Simulation summary

With DFT (PBEsol), we obtain for alpha-Ta2C [P-3m1] a resistivity at 300 K of a square wire 8 nm wide, with spin-orbit coupling of 57.3 μΩ cm.